Task: estimate the r2SCAN meta-GGA result for triclinic K$_{6}$Be$_{8}$O$_{11}$ (space group #2).
Answer: energy above the ground-state hull 1 meV/atom, cohesion energy 5.09 eV per atom and mass density 2.55 g cm⁻³

Q: What does r2SCAN+U give for monoclinic Cu$_{2}$O(SeO$_{4}$) (space group #15)?
A: The energy above the ground-state hull is 63 meV/atom and the mass density is 5.11 g cm⁻³.

Task: estimate the r2SCAN+rVV10 result for FrLiSe (space group P4/nmm).
Answer: energy above the ground-state hull 0.0 meV/atom, mass density 5.78 g cm⁻³ and SOC-corrected formation energy -1.360 eV per atom

Q: What does r2SCAN+rVV10 give for monoclinic ZnCl$_{2}$ (space group #14)?
A: The energy above the ground-state hull is 0.0 meV/atom, the cohesion energy is 2.86 eV per atom and the mass density is 3.16 g cm⁻³.
As measured, it has a density of 2.98 g/cm³ (γ, calculated from lattice parameters). As measured, ZnCl2 (phase not stated) has a cohesive energy of 789.14 kJ/mol (atomisation enthalpy at 298 K).